Computed values

MnCoNi2 (Pmmm) by rev-vdW-DF2 => total magnetic moment per formula unit 0.00 Bohr magnetons
tetragonal LiFeSiO4 (I-4, tetragonal) by r2SCAN+U => total magnetic moment per formula unit 0.00 Bohr magnetons
orthorhombic FeOBr (iron(III) oxybromide) (Pmmn, orthorhombic) by r2SCAN+rVV10 => total magnetic moment per formula unit 0.00 Bohr magnetons
monoclinic Ag2Co2TeO6 (C2/m, monoclinic) by HSE06 (remark: another spin order may be lower) => total spin moment 6.00 μB per formula unit